Simulation summary

Q: What does DFT (r2SCAN) give for InKO₈W₂ (P3̄m1)?
A: The cell volume is 213.6 Å³, the number of formula units Z is 1 and the volume per atom is 17.80 Å³.

Task: estimate the DFT (r2SCAN) result for Mo₂O₆Sr (P1̄).
Answer: conventional cell volume (72 atoms) 964.1 Å³

Task: estimate the DFT (LDA) result for AuMgBi (P3m1).
Answer: unit cell volume 67.98 Å³ and number of atoms in the cell 3

Q: What does hybrid DFT (HSE06) give for alpha-LiNbO₆W?
A: The unit cell volume is 203.2 Å³ and the number of atoms in the cell is 18.

Task: estimate the hybrid DFT (HSE06) result for Mn5O8 (C2/m).
Answer: unit cell volume (26 atoms) 270.9 Å³

Q: What does PET-OMAD-S (machine-learned potential) give for Hf2InN (R3m)?
A: The volume of the unit cell (hexagonal axes, 12 atoms) is 197.5 Å³ and the volume per atom is 16.46 Å³.

Q: What does DFT (r2SCAN) give for Cu₂GeO₆Sn (R3)?
A: The unit-cell volume (hexagonal axes) is 308.4 Å³, the number of formula units Z is 3 and the volume per atom is 10.28 Å³.

Q: What does MACE-MPA-0 (machine-learned potential) give for Cl₂LiO₄Sb₃ (Amm2)?
A: The volume of the unit cell (20 atoms) is 344.0 Å³.

Q: What does DFT-PBE give for Cu₂NbO₆Sb (R3̄)?
A: The unit cell volume (hexagonal axes) is 340.0 Å³, the number of atoms in the cell is 30 and the volume per atom is 11.33 Å³.

Q: What does r²SCAN+D3(BJ) give for NbSe₆Te₂W₃ (P6̄m2)?
A: The unit cell volume (Z = 1) is 263.1 Å³.

Task: estimate the DFT (r2SCAN) result for NSn₂Ti₆ (Fm3̄m).
Answer: unit-cell volume (Z = 4) 578.5 Å³

Task: estimate the WC result for CdHgS₄Zn₂ (I4̄2m).
Answer: unit cell volume (16 atoms) 351.7 Å³

Task: estimate the DFT-PBEsol result for PbHgSeTe (R3m).
Answer: cell volume V (hexagonal axes, 12 atoms) 332.9 Å³ and volume per atom 27.74 Å³

Task: estimate the PET-OMAD-S (machine-learned potential) result for CuInGa4S8 (P-42m).
Answer: cell volume (Z = 1) 290.8 Å³ and volume per atom 20.77 Å³

Task: estimate the SevenNet-l3i5 (machine-learned potential) result for La2RuScO6 (Fm-3m).
Answer: unit-cell volume 525.9 Å³ and number of formula units Z 4

Q: What does r²SCAN+rVV10 give for Pt₈Sc (I4/mmm)?
A: The unit cell volume (18 atoms) is 275.4 Å³.